Simulation summary

When Pd on Cd's site in CdPdF6 (space group R-3) (in the growth that favours it most) is calculated with r2SCAN with HSE06 band edges (remark: further charges may be stable), the E_form (EF at midgap) is -0.01 eV.
We ran r2SCAN+rVV10 with HSE06 band edges on the point defect H(i) in SSr3Te2 (space group I4/mmm) (defect formation energy minimized over growth conditions) and found that its E_form (EF at midgap) is 1.64 eV.
We ran r2SCAN with HSE06 band edges on the point defect Si(Ga) in GaIn7O12 (space group C2/c) (defect formation energy minimized over growth conditions) and found that its E_form (EF at midgap) is -0.41 eV.
We ran r2SCAN with HSE06 band edges on the point defect H(i) in wurtzite-kesterite Cu2S4SiZn (defect formation energy minimized over growth conditions) and found that its E_form (EF at midgap) is 1.86 eV.